Calculated properties

formula & space group & system & functional & remark & γ_surf [J/m²] & lab value \\
\hline
SrGa2B2O7 & Cmcm & (110) surface, ending in O over GaO2 & r2SCAN & - & 1.03 & - \\
GdMnCoCu3 & Amm2 & (100) surface plane & r2SCAN & - & 1.68 & - \\
Cu5Au4 & I4/mmm & (100) surface & r2SCAN & - & 1.33 & - \\
Ba2Sr3O(O2)4 & C2/m & (101) surface plane & r2SCAN & - & 0.34 & - \\
Na4UO5 & I4/m & (001) surface plane & r²SCAN+rVV10 & - & 0.71 & - \\
SrAu2Ga2 & P4/nmm & (112) surface plane, AuGa-terminated, with Sr2Au2Ga2 beneath & r2SCAN & - & 0.77 & - \\
GaGe2Bi & I-42d & (110) surface plane, 6.4 Å thick film & TM & doubtful: it includes the strain energy of another functional's geometry & 0.63 & - \\
Ca4TeS3 & R3m & (10-17) surface plane & r²SCAN+rVV10 & may be polar & 0.66 & - \\
B2O3-II & - & (100) surface plane & r2SCAN & - & 0.81 & B2O3 (phase not stated): mean surface energy = 0.096 J/m² (solid) \\
Sr4Si4C3 & P21 & (021) surface & r2SCAN & may be polar & 0.57 & - \\
Mo3Ge2Si4 & I4/mmm & (001) surface plane, 11.9 Å thick film & SevenNet-0 (machine-learned potential) & - & 1.23 & - \\
Tl2HgSnSe4 & I-42m & (110) surface plane, terminated by a half-occupied layer of Tl, with Se beneath & r²SCAN+rVV10 & - & 0.31 & - \\